r²SCAN predicts that SnAl2Zn2 [No. 139] has a nearest-neighbour Zn–Zn distance of 2.43 angstrom, a minimum Zn–Al interatomic distance of 2.61 angstrom and a minimum Zn–Sn interatomic distance of 3.09 angstrom.